LaRu3Ni2 [P6/mmm, hexagonal] by r2SCAN → conventional cell volume (6 atoms) 95.81 Å³, volume per atom 15.97 Å³
Cu3CoPt2Ni2 [Pmmm, orthorhombic] by PET-OMat-S (machine-learned potential) → conventional cell volume 100.0 Å³, number of formula units Z 1
BeZnSiGeAs4 [C2, monoclinic] by PBEsol → conventional cell volume (Z = 6) 986.5 Å³
Li2Pt [P6/mmm, hexagonal] by r2SCAN → conventional cell volume 40.05 Å³, number of atoms in the cell 3
Zn2SeTe [P3m1] by PBEsol → conventional cell volume (4 atoms) 100.4 Å³, volume per atom 25.11 Å³
α-scandium by PBE → conventional cell volume (2 atoms) 49.19 Å³
Hf5In2 [C2/m, monoclinic] by r2SCAN → conventional cell volume 308.1 Å³, number of formula units Z 2
BaZn [Pm-3m, cubic] by revPBE → conventional cell volume (2 atoms) 71.09 Å³